Computed values

Si$_{23.3}$B$_{12}$O$_{64.7}$ glass by r2SCAN+rVV10 (remark: a learned potential made the glass) -> longitudinal speed of sound 5.22 km/s, transverse speed of sound 3.03 km/s